Computed values

Task: estimate the r²SCAN+U result for Tc3AlCu3LaO12 in R-3.
Answer: net moment 0.00 μB/formula unit